rVV10 predicts that HfS2Te2W (space group P3m1, no. 156) has a minimum optical phonon frequency ω_min at the Γ point (imaginary modes negative) of 19.08 cm^-1.

r2SCAN meta-GGA predicts that Ag3HfTe4 (space group P-43m, no. 215) (remark: without scattering by electrons; metallic, and in good metals electrons carry most of the heat; the lattice part leaves out scattering by electrons, so may be too high) has an a-axis lattice thermal conductivity at 300 K (r2SCAN, phonon BTE) of 1.06 W/m·K, a b-axis κl at T = 300 K obtained by solving the BTE with the r²SCAN functional of 1.06 W/m·K, a lattice thermal conductivity along [001] at 300 K obtained by solving the BTE with r2SCAN force constants of 1.06 W/m·K, a mean κ_lat at 300 K with no phonon–isotope scattering (r2SCAN phonon BTE) of 1.06 W/m·K and a max. principal κL (300 K, BTE, r2SCAN) of 1.06 W/m·K.

G0W0+BSE predicts that C8H4N2 (space group P21/c, no. 14) has a binding energy of the first direct exciton of 1.396 eV, an excitation energy of the lowest-lying bright excitonic state of 4.505 eV and a real part of the complex refractive index at 589 nm with excitonic effects of 1.763.

r2SCAN meta-GGA predicts that a pair made of a Se vacancy and Se-site N in zinc blende SeZn has a metastable (+/0) charge transition level above the VBM of 1.80 eV and a metastable (0/−) charge transition level above the VBM of 0.84 eV.

r2SCAN+SOC gives C10H9ClN2O (space group P-1, no. 2) a valence-band spin splitting of 0.00 meV, a valence-band linear Rashba/Dresselhaus spin-splitting coefficient of 0.00 eV Å, a conduction-band spin splitting of 0.00 meV and a SOC-induced spin-splitting parameter α (conduction band) of 0.00 eV Å.

r2SCAN meta-GGA predicts that K3NaCa(CN2)3 (space group R-3m) has a mass per unit volume of 2.34 g/cm3, an E_compound − E_competing phases of -14 meV/atom and a cohesive energy of 4.84 eV atom⁻¹.

r2SCAN meta-GGA predicts that Cs3NaSn4 (space group Cmcm, no. 63) has an E_hull of 0.0 meV/atom, a cohesive energy of 2.42 eV atom⁻¹, a mass per unit volume of 4.25 g/cm3 and a SOC-corrected formation energy of -0.401 eV atom⁻¹.

r2SCAN+rVV10 gives Fm-3m Na2S(111) on F-43m InP(111)B, fit 2 an interfacial work of separation of 0.814 J/m^2, a shortest distance across the interface of 2.50 angstrom and an interface dipole Δ of -1.78 eV.

r2SCAN+rVV10 gives Bi2Ir2O7 (111) deposited on RbLuSe2 (0001) (remark: this method failed a lab check: work of separation) an interfacial work of separation of 0.67 J/m^2.

r2SCAN meta-GGA gives F6IrTl2 (space group I4/mmm, no. 139) a first-neighbor distance r(Ir–F) of 1.93 angstrom and a first-neighbor distance r(Tl–F) of 2.97 angstrom.

r2SCAN meta-GGA gives orthorhombic LiO2 an E_f of -0.99 eV atom⁻¹.

r2SCAN meta-GGA predicts that the (01-15) face of N4TiZr3 (space group R-3m, no. 166) has an E_surf of 1.89 J/m^2.

r2SCAN meta-GGA gives Ca on SiGe(001) a γ_int of -0.961 J/m^2.

r2SCAN meta-GGA predicts that LaPtP (space group P-6m2) has a resistivity–mean free path product along the worst axis of 33.8 ×10⁻¹⁶ Ω m².

r2SCAN meta-GGA predicts that NdAuIn (space group P-62m) has a plasma frequency along the a axis of 2.1 eV and an ωp (E ∥ c) of 4.6 eV.

r2SCAN meta-GGA predicts that Zn2GaAl6 (space group C2/m) has a reflectivity (450 nm) of 91 %, a reflectivity (550 nm) of 91 %, a reflectivity (633 nm) of 91 % and a reflectivity (650 nm) of 91 %.

r2SCAN meta-GGA predicts that Cu2La5Sn (space group I4/mcm, no. 140) has an average partial charge on lanthanum by Bader partitioning of 0.97 e, an average partial charge on copper by Bader partitioning of -1.44 e and an average partial charge on tin by Bader partitioning of -1.97 e.

r2SCAN+rVV10 with HSE06 band edges predicts that F-43m ZnTe(110) on C2/c LiTa3O8(110) has a valence-band offset (ZnTe minus LiTa3O8) of 3.20 eV and a conduction-band offset (ZnTe minus LiTa3O8) of 0.330 eV.

r2SCAN+rVV10 with HSE06 band edges gives Te on S's site in Ag2SnTeS2 (space group Imm2) (in the growth that favours it most) a formation energy with the Fermi level at midgap of 0.04 eV.

OFR2 gives Al4CuTi (space group I4/mmm, no. 139) a cell volume per atom of 18.2 Å³/atom.

r2SCAN meta-GGA gives Np4PuS5 (space group I4/m, no. 87) a cell volume per atom of 22.6 Å³/atom.

r2SCAN+rVV10 shifted to the HSE06 gap predicts that Bi2S4Sn (space group Pnma, no. 62) has a theoretical absorption onset relative to the band gap of 0.39 eV, an E_onset (direct absorption, α = 10/μm) of 2.05 eV, an α_dir(589 nm) of 13 per μm and an ideal solar cell efficiency for a 0.5 μm thick absorber with direct absorption only of 22.9 %.

r2SCAN meta-GGA gives the (116) face of Mn2Os3Si (space group I4/mmm, no. 139) a r²SCAN adsorption energy of O of -1.03 eV, a r²SCAN adsorption energy of N of -0.93 eV and a r²SCAN adsorption energy difference ΔE_N* − ΔE_O* of 0.10 eV.

r2SCAN meta-GGA gives C4La4Ni13 (space group Cmmm, no. 65) a reflectivity (450 nm) of 50 %, a reflectivity (550 nm) of 48 %, a reflectivity (633 nm) of 51 % and a reflectivity (650 nm) of 51 %.